{"compound": "LaMg₃P₃", "space_group": "P6₃/mmc", "method": "r²SCAN", "magnetic moment [μB per formula unit]": 0.00}
{"compound": "Ag₇NiAl₇HfTe₁₆", "space_group": "P2", "method": "HSEsol", "magnetic moment [μB per formula unit]": 0.00}